Simulation summary

TiBr2Cl [Amm2] was studied in PBEsol+DMFT, where its electronic specific-heat coefficient γ equals 16.100 mJ/(mol K²).

CrW3 [Pm-3n] was studied in PBEsol+DMFT, where its electronic specific-heat coefficient γ equals 4.280 mJ/(mol K²).

Within PBEsol+DMFT, Ti2RuRhCo2Al2 [P-4m2] is found to have an electronic specific-heat coefficient γ of 12.008 mJ/(mol K²).

Cu3Ni3Ru [I4mm] was studied in PBEsol+DMFT, where its electronic specific-heat coefficient γ equals 53.991 mJ/(mol K²).

C6H8Cl6Cu2N4 [P-1] (-2.4% biaxial strain in the (001) plane) was studied in PBEsol+DMFT (remark: not the ground state), where its electronic specific-heat coefficient γ equals 31.51 mJ/(mol K²).

Ru5CoNi2 [I4/mmm] was studied in PBEsol+DMFT, where its electronic specific-heat coefficient γ equals 56.640 mJ/(mol K²).

MoCrAs2 [Pmc21] (P = 8 GPa) was studied in PBEsol+DMFT, where its electronic specific-heat coefficient γ equals 11.996 mJ/(mol K²).

Al4Ir5Mo [P4/mmm] was studied in PBEsol+DMFT, where its electronic specific-heat coefficient γ equals 7.23 mJ/(mol K²).

Within PBEsol+DMFT, NiCoRuW [Pmmm] (+3% (001) biaxial strain, out-of-plane dimension fixed) is found to have an electronic specific-heat coefficient γ of 19.544 mJ/(mol K²).

Within PBEsol+DMFT, hexagonal ε-NbN (at 1.5 GPa, starting from the P63/mmc structure) is found to have an electronic specific-heat coefficient γ of 3.552 mJ/(mol K²). When NbN (phase not stated) at ambient pressure is measured, the Sommerfeld coefficient is 2.6 mJ/(mol K²) (low-temperature specific heat).

Within PBEsol+DMFT, MoV4 [R-3m] is found to have an electronic specific-heat coefficient γ of 22.425 mJ/(mol K²).

Within PBEsol+DMFT, Ga5IrTi3 [P-62m] is found to have an electronic specific-heat coefficient γ of 15.750 mJ/(mol K²).

The (001) surface of CrIrCo2 [Cmcm] (8.0 Å film) was studied in PBEsol+DMFT, where its electronic specific-heat coefficient γ equals 26.572 mJ/(mol K²).

Within PBEsol+DMFT, cubic CrCaO3 (remark: not the ground state) is found to have an electronic specific-heat coefficient γ of 23.540 mJ/(mol K²).

Within PBEsol+DMFT, Zr3Rh3Al2Ga [Amm2] is found to have an electronic specific-heat coefficient γ of 13.149 mJ/(mol K²).

Within PBEsol+DMFT, A15 IrV3 [Pm-3n] is found to have an electronic specific-heat coefficient γ of 8.096 mJ/(mol K²).

Mo2WTa [C2/m] was studied in PBEsol+DMFT, where its electronic specific-heat coefficient γ equals 3.776 mJ/(mol K²).

Within PBEsol+DMFT, VNbHf2N4 [Cm] is found to have an electronic specific-heat coefficient γ of 7.568 mJ/(mol K²).

BaRh [P63/mmc] was studied in PBEsol+DMFT, where its electronic specific-heat coefficient γ equals 3.384 mJ/(mol K²).

Within PBEsol+DMFT, AlNiP [F-43m] is found to have an electronic specific-heat coefficient γ of 1.305 mJ/(mol K²).

PdCaN [P42/mmc] was studied in PBEsol+DMFT, where its electronic specific-heat coefficient γ equals 3.369 mJ/(mol K²).

ordered TaW4.5Mo0.5 [P-3m1] was studied in PBEsol+DMFT, where its electronic specific-heat coefficient γ equals 4.554 mJ/(mol K²).

Within PBEsol+DMFT, Pd2Rh2Co [I4/mmm] (constrained to the CoPt2Pd2 lattice) is found to have an electronic specific-heat coefficient γ of 58.65 mJ/(mol K²).

NiAg2Zn3 [P4/mmm] was studied in PBEsol+DMFT, where its electronic specific-heat coefficient γ equals 5.742 mJ/(mol K²).

Within PBEsol+DMFT, InPdAu2 [I-4m2] is found to have an electronic specific-heat coefficient γ of 3.432 mJ/(mol K²).

Within PBEsol+DMFT, GaNb2C MAX phase [P63/mmc] is found to have an electronic specific-heat coefficient γ of 4.556 mJ/(mol K²).

Within PBEsol+DMFT, Ru6Cd5P [Immm] (at 5 GPa) is found to have an electronic specific-heat coefficient γ of 55.15 mJ/(mol K²).

Al2PtCo [P21] was studied in PBEsol+DMFT, where its electronic specific-heat coefficient γ equals 12.956 mJ/(mol K²).

Within PBEsol+DMFT, Zr2Co2Cu [Immm] is found to have an electronic specific-heat coefficient γ of 11.235 mJ/(mol K²).

Nb2ScO6 [P21] was studied in PBEsol+DMFT, where its electronic specific-heat coefficient γ equals 11.682 mJ/(mol K²).

NiPtCo6 [C2/m] was studied in PBEsol+DMFT, where its electronic specific-heat coefficient γ equals 124.40 mJ/(mol K²).

Within PBEsol+DMFT, Co2Al2Ga [P-3m1] is found to have an electronic specific-heat coefficient γ of 15.515 mJ/(mol K²).